Simulation summary

Crystal	Space group	System	Functional	Remark	Result
TiW4Si10	No. 139	-	DFT (r2SCAN)	-	shear modulus 187 GPa; Young's modulus 434 GPa; Poisson ratio 0.16; density 8.72 g/cm³; hydrostatic bulk modulus 213 GPa; universal anisotropy index 0.22
Ag2CdSnSeS3	Cm	Ag vacancy, in the growth that favours it most	r²SCAN+rVV10 with HSE06 band edges	-	formation energy with Fermi level at valence band top (charge +1) 1.21 eV; formation energy with Fermi level at valence band top (charge 0) 1.04 eV; formation energy with Fermi level at valence band top (charge -1) 1.10 eV
Ba2PdAl4Si3	P-4m2	-	DFT (r2SCAN)	-	mean Bader charge (Ba) 1.17 e; mean Bader charge (Pd) -1.75 e; mean Bader charge (Al) 1.40 e; mean Bader charge (Si) -2.06 e
ScNiIn5	No. 123	-	DFT (r2SCAN)	-	permittivity at 633 nm (ε1) -3.5; permittivity at 633 nm (ε2) 30
MgNi15Si8O32	C2/m	-	r²SCAN+U	the magnetic order is undecided	magnetic moment 0.04 μB/atom
MgYNS	No. 123	-	TASK	-	hole mass (harmonic mean over directions) 0.411 m_e
GeIrS3	No. 11	-	r²SCAN+rVV10	-	electrons per atom (filled shells, Ge 4s) 1.6; band centre from the Fermi level (filled shells, Ge 4s) -7.81 eV; electrons per atom (filled shells, Ge 4p) 2.1; electrons per atom (filled shells, Ir 5d) 7.6; band centre from the Fermi level (filled shells, Ir 5d) -3.03 eV; electrons per atom (filled shells, S 3p) 4.4
Mn3IrAl	P212121	(100) surface	DFT (r2SCAN)	-	surface energy 1.95 J/m2
TbCo2Si2(101) surface	No. 139	outermost layer half a layer of Tb, subsurface Co	DFT (r2SCAN)	-	tensile surface stress averaged over directions 0.6 N/m
BaAg3Sn2	No. 12	-	DFT (r2SCAN)	-	states at the Fermi level per eV per atom of its element (Ba 5d) 0.61; states at the Fermi level per eV per atom of its element (Ag 4d) 0.084; states at the Fermi level per eV per atom of its element (Sn 5s) 0.030; states at the Fermi level per eV per atom of its element (Sn 5p) 0.86
LaSmCr2O8	No. 119	-	r²SCAN+U shifted to the HSE06 gap	-	refractive index at 589 nm (across c) 2.07; refractive index at 589 nm (along c) 2.19
HfNi12Al3	P4/mmm	-	DFT (r2SCAN)	-	elastic constant (C11) 288 GPa; elastic constant (C12) 151 GPa; elastic constant (C13) 165 GPa; elastic constant (C33) 272 GPa; elastic constant (C44) 143 GPa; elastic constant (C66) 135 GPa
SrRhH5	No. 57	-	r²SCAN+SOC	-	valence spin splitting 0.00 meV; valence spin splitting coefficient α 0.00 eV Å; conduction spin splitting 0.00 meV; conduction spin splitting coefficient α 0.00 eV Å
Mg3Cu2Ga4	C2/m	-	DFT (r2SCAN)	-	bulk modulus 70 GPa
Pd5Cu5Au2	No. 12	-	DFT (r2SCAN)	-	formation energy -0.10 eV/atom
C2H8N2O3	No. 33	-	r²SCAN+SOC	-	valence spin splitting 0.00 meV; conduction spin splitting 0.00 meV
HfSi2 on Si (110), with Sr segregated at the interface	-	-	r²SCAN with HSE06 band edges	this method failed its lab check	electron barrier 0.65 eV; hole barrier 0.47 eV
Ba2AgIn3Ge4	P-4m2	-	DFT (r2SCAN)	-	states at the Fermi level per eV per atom of its element (Ba 5d) 0.22; states at the Fermi level per eV per atom of its element (Ag 4d) 0.050; states at the Fermi level per eV per atom of its element (In 5s) 0.11; states at the Fermi level per eV per atom of its element (In 5p) 0.19; states at the Fermi level per eV per atom of its element (Ge 4s) 0.066; states at the Fermi level per eV per atom of its element (Ge 4p) 0.37
beta-NiAs2	-	-	DFT (r2SCAN)	-	permittivity at 633 nm (ε1) 11; permittivity at 633 nm (ε2) 30
Eu3Ga2As4	C2/c	-	r²SCAN+rVV10	-	magnetic moment 2.33 μB/atom
La4Ti3O12	No. 148	under +3.6% shear between [11-20] and [1-100]	DFT (r2SCAN)	-	energy relative to the unstrained cell 4.706 meV/atom; shear stress 3.399 GPa
La3RuAg	Pnma	-	DFT (r2SCAN)	-	field gradient Vzz (Ru) -8.29 ×10²¹ V/m²; field gradient's asymmetry (Ru) 0.96; quadrupole coupling size (Ru) 92.2 MHz; highest NQR line (Ru) 24.6 MHz; field gradient Vzz (Ag) -7.00 ×10²¹ V/m²; field gradient's asymmetry (Ag) 0.23
Sc11Rh4In9	No. 65	-	DFT (r2SCAN)	-	states at the Fermi level 0.44 per eV per atom
monoclinic TaNi3	-	-	DFT (r2SCAN)	-	interband ε2 (0.5 eV) 45; interband ε2 (0.75 eV) 37; interband ε2 (1 eV) 34; interband ε2 (1.25 eV) 31; interband ε2 (1.5 eV) 29; interband ε2 (2 eV) 29